Calculated properties

Crystal & Space group & Case & Method & Remark & Result \\
\hline
Ca$_2$CoSi$_2$O$_7$ & P$\bar{4}$2$_1$m & (110) surface plane, SiO termination above 2 O, from the bulk band edges & r²SCAN+U & - & surface IP 5.34 eV \\
UWB4 & Pbam & - & r2SCAN meta-GGA & - & formation energy -0.54 eV atom⁻¹ \\
Ti$_6$VIr$_5$ & Cmmm & - & r2SCAN meta-GGA & - & net spin moment 0.00 μB per atom \\
Cu$_6$Zn$_3$As$_4$S$_{12}$ & R3 & - & r2SCAN meta-GGA & - & atomic volume 19.0 Å³ per atom \\
Sb$_4$Se$_4$Br$_3$Cl & P3m1 & - & r2SCAN meta-GGA & doubtful: it includes the strain energy of another functional's geometry & mixing enthalpy with respect to P3m1 SbSeCl and P3m1 SbSeBr 0.446 meV atom⁻¹ \\
AgHg$_2$O$_2$(NO$_3$) & Pnma & - & r²SCAN+D4 & - & net spin moment 0.00 μB per atom \\
Y3MgRhIr2Sn2 & Amm2 & - & HSE06 hybrid DFT & - & calculated band gap 0.00 eV \\
Ti$_5$Ru$_6$Zn & Immm & - & r2SCAN meta-GGA & - & formation energy -0.72 eV atom⁻¹ \\
ZnCdSn3O8 & Cm & - & r²SCAN+D3(BJ)-ATM & - & mean high-frequency relative permittivity 3.950; isotropically averaged refractive index n(λ → ∞) 1.987 \\
ZrSnSi2O8 & I-4 & +1.5% biaxial strain in the (001) plane & HSE06+BSE & - & binding energy of the first direct exciton 0.626 eV; lowest bright exciton energy 3.997 eV; lowest photon energy hν with α ≥ 10 μm⁻¹ 3.910 eV; optical reflectance for 589 nm light 12.31 %; 589 nm refractive index 2.081 \\
CuZnSb$_2$ & Amm2 & - & r2SCAN meta-GGA & - & electric field gradient (EFG) V$_{zz}$ at copper nuclei 1.76 ×10²¹ V/m²; (V$_{xx}$ − V$_{yy}$)/V$_{zz}$ at the Cu site 0.92; modulus of the copper nuclear quadrupole coupling e²Qq/h 9.38 MHz; highest NQR transition frequency for Cu 5.31 MHz; electric field gradient (EFG) V$_{zz}$ at zinc nuclei 4.91 ×10²¹ V/m²; (V$_{xx}$ − V$_{yy}$)/V$_{zz}$ at the Zn site 0.34 \\
Mg$_4$Sb$_2$O$_9$ & P$\bar{3}$c1 & - & r²SCAN shifted to the HSE06 gap & - & n(0) 1.81; high-frequency relative permittivity 3.27; 589 nm refractive index 1.84; long-wavelength Δn 0.026; optical birefringence at 589 nm 0.028; Abbe no. 44 \\
Ag$_2$BeSnSe$_4$ & I$\bar{4}$2m & Be-on-Sn antisite, under the most favorable growth conditions for the defect & r²SCAN+rVV10 with HSE06 band edges & further charges may be stable & defect formation energy at the valence band maximum (q = 0) 1.02 eV; defect formation energy at the valence band maximum (q = -2) 2.05 eV \\
Zr5AlPb2 & C2/c & Ge substituting for Al, 1 in 4 & r2SCAN meta-GGA & - & substitution energy E$_{sub}$ -0.96 eV \\
MgPt$_2$Al & P4/mmm & +0.5% [001] uniaxial strain & r2SCAN meta-GGA & - & atomic volume 15.0 Å³ per atom \\
orthorhombic Nb$_2$C(100)/hexagonal ZnO(10$\bar{1}$0) & - & - & r²SCAN+rVV10 & - & shortest interatomic distance across the interface 1.97 Å; interfacial dipole -1.21 eV \\
C18H10Cl2N2O2 & P-1 & - & r²SCAN+rVV10 & - & K$_0$ 18 GPa \\
amorphous In56Ga30Zn14 oxide & - & - & r²SCAN+rVV10 & a learned potential made the glass & mass density 6.302 g/cm3; modulus of elasticity in tension 110.126 GPa; ⟨CN_cation⟩ 5.100; average bond length 2.067 Å; energy of formation -1.830 eV atom⁻¹ \\
Sr$_3$BCNCl$_2$ & Pnma & 600 K & r2SCAN meta-GGA & - & median speed of heat-carrying phonons along the highest-κ direction 1.7 km/s; median lifetime of phonons carrying heat along the best-conducting direction 1.5 ps \\
CoGa$_3$ & P4$_2$/mnm & - & r2SCAN meta-GGA & - & ρ 7.28 g/cm3; energy relative to the most stable decomposition products -31 meV atom⁻¹; cohesion energy 3.50 eV atom⁻¹; DOS(E$_F$) 0.20 per eV per atom \\
Rb$_2$TlGe$_2$Cl$_7$ & C2/m & - & HSE06 hybrid DFT & - & calculated band gap 2.23 eV \\
SrAgP & P6$_3$/mmc & - & r2SCAN meta-GGA & - & softest optical mode frequency at q = 0 (negative if unstable) 76.96 cm-1; directionally averaged lattice thermal conductivity κ$_L$ at 300 K 3.861 W/(m·K); in-plane (⊥ c) lattice thermal conductivity at 300 K 4.129 W/(m·K); lattice thermal conductivity in the c direction at 300 K 3.325 W/(m·K); average lattice thermal conductivity of the isotopically pure crystal at 300 K 3.896 W/(m·K) \\
Ag$_2$Ti$_4$O$_9$ & C2/m & vacancy on the O sublattice, Wyckoff position 4i (0.48, 0, 0.14) & r²SCAN with HSE06 band edges & - & number of unpaired electrons per defect of charge +2 0.00; number of unpaired electrons per defect of charge 0 0.00; number of unpaired electrons per defect of charge -1 1 \\
YFeRu & Imma & - & r2SCAN meta-GGA & - & net spin moment 0.91 μB per atom \\